Calculated properties

With r2SCAN with independent particles and HSE06's gap, at 589 nm, we obtain for GeTe2Se2S6O18F6 (P-1) (gap: HSE06, wavelength: 589, thickness: 500) a sub-direct-gap refractive index n(589 nm) of 3.22 and a double refraction at 589 nm (if that is longer than the direct-gap wavelength) of 3.338.